tetragonal ordered Mg0.5Hg0.5S [P-4m2, tetragonal], under uniaxial strain of -2% in the [001] direction / PBEsol on HSE06 bands + spin-orbit coupling / isotropically averaged electron mobility μ_e at room temperature 213.7 cm²/Vs / electron mobility along the stress direction at room temperature 211.6 cm²/Vs / μ_n (⊥ stress, avg., 300 K) 214.8 cm²/Vs
orthorhombic aluminum phosphate (AlPO4) [C222, orthorhombic] / r2SCAN, of the electrons alone, at long wavelengths / refractive index 1.300 / birefringence magnitude 0.015 [measured: AlPO4 (berlinite, P3121): refractive index 1.524 (mean of ordinary and extraordinary indices, wavelength not clearly stated)]
tetragonal In2BP2As [I-4m2, tetragonal] / DFT (PBEsol) / minimum optical phonon frequency ω_min at the Γ point (imaginary modes negative) 41.33 cm^-1
tetragonal NiFeO5As [P4_122, tetragonal] / r2SCAN+U / magnetic moment 0.00 μB/atom
monoclinic Sn3Ru5Mg2 [C2/m, monoclinic] / the RPA on formation and cohesion (on PBEsol's orbitals) (remark: from white Sn) / formation energy in the random phase approximation -0.19 eV per atom
orthorhombic InK3P2 [Ibam, orthorhombic] / HSEsol / formation energy -0.45 eV per atom
orthorhombic PdKRbTe2 [Imm2, orthorhombic] / r2SCAN+rVV10 / wavenumber of the lowest optical phonon at the Γ point 17 cm^-1 / highest Γ-point phonon frequency including LO–TO splitting 205 cm^-1
FeSi [Pm-3m] / DFT (r2SCAN) / ρ 6.87 g cm⁻³ / E_coh 4.94 eV per atom / DOS at E_F 0.129 per eV per atom [measured: FeSi (cubic, P213): density 6.1 g/cm³ (298 K)]
chalcopyrite CdSnP2 [I-42d] / DFT (r2SCAN) / electron density-of-states effective mass 0.08 m_e / effective electron mass m_n* in the direction of lowest mass 0.08 m_e / electron effective mass in the heaviest direction 0.08 m_e / interband spacing to the next-higher band at the electron band edge 1.01 eV / m*_DOS,h 0.48 m_e / hole effective mass in the lightest direction 0.32 m_e [measured: electron mass 0.035 m_e (density-of-states)]
L12 Ag3Mg, biaxial ε_∥ = -1.6%, (001) plane / DFT (PBEsol) (remark: doubtful) / E_strain 1.535 meV/atom
RbBiF4 [P4/mmm] / DFT (r2SCAN) / formation energy -2.74 eV per atom
chalcopyrite-type zinc silicon phosphide / a fit to the RPA's screening (on r2SCAN's bands) / inverse screening radius 1.28 Å⁻¹
cubic strontium chloride, biaxial ε_∥ = +3%, (001) plane / GW (G₀W₀@LDA) / calculated smallest valence-to-conduction band gap at the same k-point 7.668 eV [measured: unstrained SrCl2 (Fm-3m): band gap 7.5 eV]
monoclinic Al2GaLi3O6 [C2/m, monoclinic] / DD-r2SCANH with spin-orbit coupling / smallest vertical gap relative to the band gap E_g, both from DD-r2SCANH 0.26 eV
cubic BiTlCs2F6 [Fm-3m, cubic] / PBE0 / calculated E_gap 4.11 eV
KSr2Bi6 [Cmcm] / DFT (r2SCAN) / ρ 7.78 g cm⁻³ / E_hull (compound itself excluded from the hull) 45 meV/atom / E_coh 2.56 eV per atom / DOS at E_F 0.43 per eV per atom